Computed values

| crystal | space group | case | functional | formation energy E<sub>f</sub> [eV] |
|---|---|---|---|---|
| rhombohedral Sc<sub>8</sub>C<sub>3</sub>NS<sub>3</sub> | R-3m | neutral S interstitial, 30 atoms per supercell, pure elements as reference | r²SCAN+D3(BJ) | -4.8 |